ordered LaIn<sub>0.8</sub>Ga<sub>0.2</sub> (#123) by DFT-r2SCAN => electron occupation of the 5d subshell per lanthanum atom 2.2, centre of gravity of the occupied La 5d states with respect to the Fermi energy -1.77 eV, electron occupation of the 4f subshell per lanthanum atom 0.1, centre of gravity of the occupied La 4f states with respect to the Fermi energy -1.00 eV, electron occupation of the 5s subshell per indium atom 1.2, centre of gravity of the occupied In 5s states with respect to the Fermi energy -5.33 eV
ZrPdZn (#63) by DFT-r2SCAN => average volume per atom 17.2 A^3/atom
Sr<sub>4</sub>IrGe (#15) by DFT-r2SCAN => crystallographic density D<sub>x</sub> 5.07 g/cm^3
CoGaGe (#129), -2.4% biaxial strain in the (001) plane by DFT (LDA) (remark: doubtful) => average volume per atom 13.2 A^3/atom
TiAg<sub>6</sub>Al<sub>5</sub> (#65), +1% biaxial strain in the (001) plane by DFT-r2SCAN => longest center-to-vertex distance in the Al coordination polyhedron 2.988 angstrom, strain perpendicular to the (001) plane -1.543 %
LaGaO<sub>3</sub>(001) grown on Si(110) by r2SCAN+rVV10 => work of separation (WoS) 1.92 J/m², closest atomic contact across the interface 1.75 angstrom, interface dipole potential -2.11 eV
BaZn4Ga2 (Cmmm) by DFT-r2SCAN => Fermi-level density of states 0.30 per eV per atom
MgThN<sub>2</sub> (#62) by DFT-r2SCAN => enthalpy of formation -1.46 eV per atom
Ir<sub>5</sub>Ga<sub>2</sub>Si (#55) by DFT-r2SCAN => imaginary part of the interband dielectric function at 3 eV 17, imaginary part of the interband dielectric function at 5 eV 8.6
orthorhombic CuS (#63) by DFT-r2SCAN => Cu 3d projected DOS at the Fermi level (states/eV per Cu atom) 0.24, S 3p projected DOS at the Fermi level (states/eV per S atom) 0.29
NiAs-type AlAs (#194) by DFT-r2SCAN => Al 3p projected DOS at the Fermi level (states/eV per Al atom) 0.035, As 4s projected DOS at the Fermi level (states/eV per As atom) 0.001, As 4p projected DOS at the Fermi level (states/eV per As atom) 0.19
Y<sub>3</sub>AgGa (#63) by DFT-r2SCAN => average volume per atom 25.6 A^3/atom
HfPtAl (#194) by DFT-PBEsol => lowest Γ-point phonon frequency excluding acoustic modes (imaginary reported as negative) 38.33 cm^-1
(100)-oriented TiVN surface (#14), 10.0 Å film by PBEsol+DMFT => largest persistent d-electron local moment in the paramagnet 0.231 μB, max. d-shell μ<sub>inst</sub> 1.828 μB, ratio of the quasiparticle effective mass to the band mass 1.244
PbTe(100) on Ba<sub>5</sub>Sb<sub>4</sub>(100) by r2SCAN+rVV10 with HSE06 band edges => valence band offset (PbTe relative to Ba<sub>5</sub>Sb<sub>4</sub>) -0.184 eV, conduction band offset (PbTe relative to Ba<sub>5</sub>Sb<sub>4</sub>) -0.513 eV
C<sub>7</sub>H<sub>5</sub>Br<sub>2</sub>NO<sub>2</sub> (#2) by r2SCAN+rVV10 => energy above hull (E<sub>hull</sub>) 372 meV per atom, cohesion energy 4.78 eV per atom, crystallographic density D<sub>x</sub> 2.44 g/cm^3
IrSr on amorphous Al2O3 by r2SCAN with HSE06 band edges (remark: a learned potential made the glass; doubtful) => p-type barrier height 5.111 eV
Ca<sub>2</sub>Ag<sub>2</sub>Si (#15) by DFT-r2SCAN => Fermi-level density of states 0.26 per eV per atom
CsHSi<sub>2</sub>O<sub>5</sub> (#62), holes by HSE06+SOC (remark: The holes are so heavy that they may hop rather than move in bands, which the calculation assumes) => S (600 K, doping 1e+18 cm⁻³) 800 μV K⁻¹, S (600 K, doping 1e+19 cm⁻³) 602 μV K⁻¹, S (600 K, doping 1e+20 cm⁻³) 403 μV K⁻¹, S (600 K, doping 1e+21 cm⁻³) 205 μV K⁻¹
C<sub>6</sub>Br<sub>2</sub>F<sub>4</sub> (#14) by r2SCAN+rVV10 => energy above hull (E<sub>hull</sub>) 286 meV per atom, cohesion energy 4.96 eV per atom, crystallographic density D<sub>x</sub> 2.82 g/cm^3
RuGe (#62) by DFT-r2SCAN => imaginary part of the interband dielectric function at 3 eV 14, imaginary part of the interband dielectric function at 5 eV 12
Cu<sub>2</sub>MnCr<sub>3</sub>O<sub>8</sub> (#166) by r2SCAN+U => μ_Cu -0.40 μB, μ_Mn 2.96 μB, μ_Cr 2.43 μB
Ti<sub>3</sub>Nb<sub>3</sub>Si<sub>2</sub> (#11), 2 + 2 superlattice by DFT-PBEsol => reflectivity at 589 nm 56.34 %, n(589 nm) 3.585, extinction coefficient at 589 nm 3.438, n(193 nm) 1.574, extinction coefficient at 193 nm 2.360
Pd<sub>6</sub>Au<sub>2</sub>Mg<sub>3</sub>Cd (#107), on the lattice of Pd6Au2Zn3Cd by DFT-r2SCAN => lowest Γ-point phonon frequency excluding acoustic modes (imaginary reported as negative) 80.49 cm^-1
Mg<sub>2</sub>Cd<sub>3</sub>TeS<sub>4</sub> (#119), In at the Cd position, site 4e at 0 0 0.19, in the growth that favours it most by r2SCAN+rVV10 with HSE06 band edges (remark: further charges may be stable) => defect formation energy at mid-gap 0.08 eV
Cd(BrO3)2·2H2O (P212121) by r2SCAN+rVV10 => m<sub>h</sub>* along a 24 m_0, effective hole mass along the crystallographic c axis 24 m_0, b-axis hole mass m<sub>h</sub>,b 27 m_0
BaErCuS<sub>3</sub> (#63) by DFT-r2SCAN => phonon free energy at 50 K 31 meV per atom, phonon free energy at 100 K 26 meV per atom, phonon free energy at 200 K 6 meV per atom, phonon free energy at 298 K -24 meV per atom, phonon free energy at 600 K -161 meV per atom, phonon free energy at 1000 K -402 meV per atom
Ta<sub>4</sub>RhNi (#97) by MACE-MPA-0 (machine-learned potential) => enthalpy of formation -0.25 eV per atom
Ca<sub>5</sub>Sb<sub>3</sub>F (#140) by r2SCAN+SOC (remark: The undoped crystal's own electrons and holes change the coefficient by 10 μV/K or more up to 10¹⁹ per cm³ at 900 K, and the second set's often at heavier doping and lower temperature too. Those values hang on the gap, and on giving electrons and holes the same relaxation time. r2SCAN usually makes a gap too narrow. HSE06 gives these bands a gap of 0.81 eV) => Seebeck coefficient along a at zero doping and T = 600 K 202 μV K⁻¹, Seebeck coefficient along a at zero doping and T = 900 K 124 μV K⁻¹, Seebeck coefficient S<sub>c</sub> of the undoped material at 600 K -293 μV K⁻¹, Seebeck coefficient S<sub>c</sub> of the undoped material at 900 K -245 μV K⁻¹
In<sub>3</sub>GaP<sub>2</sub>Sb<sub>2</sub> (#1), As at the Sb position (site 2 of 2), 1 in 8 by r2SCAN+D3(BJ)+SOC (remark: doubtful: it includes the strain energy of another functional's geometry) => substitution energy E<sub>sub</sub> -0.35 eV
Ag<sub>2</sub>Sc<sub>2</sub>S<sub>3</sub>Se (#5), -1% biaxial strain in the (001) plane by DFT-PBEsol => lowest Γ-point phonon frequency excluding acoustic modes (imaginary reported as negative) 12.83 cm^-1, ⟨ε<sub>∞</sub>⟩ 7.177, n<sub>∞</sub> (orientational average) 2.679
Cd<sub>4</sub>HgSeTe<sub>4</sub> (#119) by DFT-r2SCAN (remark: without LO-TO splitting) => highest-frequency Γ mode without LO–TO splitting 168 cm^-1